DFT results

Within r2SCAN+rVV10, CsIrGe (cesium iridium germanide) (space group P4/nmm) is found to have a nearest neighbours (Ir–Ge) of 2.45 Å and a nearest neighbours (Cs–Ge) of 3.56 Å.
Y6IrO12 (space group R-3) was studied in r2SCAN, where its largest spin moment within a sphere equals 1.22 μB.
Within r2SCAN+D4, YCd$_{4}$O$_{10}$B$_{3}$ (space group Cm) is found to have a calculated band gap of 2.70 eV.
Within HSE06, GaAl$_{3}$Mg$_{2}$S$_{4}$Se$_{4}$ (space group P1) is found to have a mean electron mass of 0.27 m_e.
SrPdCuGe2 (space group I-4m2) (at 4 GPa) was studied in HSE06, where its lowest optical phonon at the zone centre (negative if imaginary) equals 52.50 cm⁻¹.
Within r2SCAN+rVV10, C$_{12}$H$_{16}$B$_{2}$CaO$_{6}$ (space group P-1) is found to have a bulk over shear modulus of 2.32, a longitudinal sound speed of 4.16 km/s, a transverse sound speed of 2.18 km/s, a mean sound speed of 2.43 km/s, a Debye temperature of 348 K and a minimum lattice thermal conductivity of 1.1 W/(m K).
MgCu$_{2}$GeTe$_{4}$ (space group I-42m) was studied in r2SCAN+rVV10, where its hole mass (in the ab plane) equals 0.51 m_e and its hole mass (along c) equals 0.50 m_e.
Within r2SCAN, CaSe$_{3}$ (calcium selenide) (space group Pc) is found to have a hole mass (harmonic mean over directions) of 0.335 m_e, a shear modulus (Hill average) of 16.88 GPa, a Young's modulus (Hill average) of 43.82 GPa, a Poisson's ratio (Hill average) of 0.298 and a longitudinal speed of sound in a polycrystal of 3.656 km/s.
PbTa3S6 (space group P63/mcm) was studied in r2SCAN, where its permittivity at 633 nm (ε1) equals 9.9 and its permittivity at 633 nm (ε2) equals 8.8.
Within r2SCAN, Zn$_{16}$O$_{15}$Se (space group Cm) is found to have a bulk modulus of 139 GPa.
intermetallic CaAuAg (space group Imm2) was studied in r2SCAN, where its volume equals 22.6 Å³/atom.
Within r2SCAN, intermetallic Mg$_{2}$IrPd (space group Fm-3m) is found to have a states at the Fermi level of 0.35 per eV per atom.